compound & space group & system & theory & result \\
\hline
Mg2LaInSi(100) & I4mm & 8.8 Å film & mBEEF & DOS within ~0.2 eV of EF 0.706 states/eV per atom \\
Ca3Zn2Ga & P4/mmm & -1% biaxial strain in the (100) plane & DFT-HSE06 & DOS within ~0.2 eV of EF 0.494 states/eV per atom; strain energy 1.018 meV/atom; mean biaxial stress (tension positive) -0.547 GPa \\
Cu8Ru & I4/mmm & - & DFT-r2SCAN & DOS within ~0.2 eV of EF 0.639 states/eV per atom; Hill-averaged shear modulus GH 50.90 GPa; Hill-averaged Young's modulus 139.3 GPa; stiffness matrix element C11 275.4 GPa; stiffness matrix element C12 93.85 GPa; stiffness matrix element C13 161.3 GPa \\
La2Pd2GeAs & P-6m2 & at 4 GPa & DFT-PBEsol & DOS within ~0.2 eV of EF 0.591 states/eV per atom \\